At the r2SCAN+rVV10 level, orthorhombic SnBi8Se (Imm2, No. 44) shows a conventional cell volume of 682.0 Å³ and a number of formula units Z of 2.
According to DFT (PBE), alpha-quartz germania (P3221, No. 154) has a conventional cell volume of 127.6 Å³ and a number of atoms in the cell of 9.
At the PBE+D3 level, wurtzite MgO (P63mc) shows a conventional cell volume of 49.30 Å³ and a number of atoms in the cell of 4.
At the r2SCAN meta-GGA level, tetragonal bismuth tantalate (I41/amd, No. 141) shows a conventional cell volume of 378.7 Å³ and a number of formula units Z of 4.
At the r2SCAN meta-GGA level, La5Pd3 (I4/mcm) shows a conventional cell volume (Z = 4) of 896.3 Å³.
According to r2SCAN+U, orthorhombic CoRh2TeO8 (Cmmm, No. 65) has a conventional cell volume of 256.8 Å³ and a number of atoms in the cell of 24.
At the DFT (PBE) level, rhombohedral MgB2HfO6 (R-3, No. 148) shows a conventional cell volume (hexagonal axes) of 304.0 Å³ and a number of formula units Z of 3.
At the r2SCAN meta-GGA level, Sc5Se4 (I4/m) shows a conventional cell volume (Z = 2) of 418.1 Å³ and a volume per atom of 23.23 Å³.
At the PET-OMAD-S (machine-learned potential) level, monoclinic Sn2Pb2P2BrCl (P2/m, No. 10) shows a conventional cell volume of 214.3 Å³ and a number of formula units Z of 1.
At the DFT (PBEsol) level, tetragonal Co2Ag (I4/mmm, No. 139) shows a conventional cell volume of 75.49 Å³ and a number of atoms in the cell of 6.
At the MACE-MPA-0 (machine-learned potential) level, tetragonal NbCo4Al5 (P4/mmm, No. 123) shows a conventional cell volume of 125.6 Å³, a number of atoms in the cell of 10 and a volume per atom of 12.56 Å³.
According to r2SCAN meta-GGA, tetragonal ZrAuGa2 (P4/mmm, No. 123) has a conventional cell volume (4 atoms) of 69.81 Å³.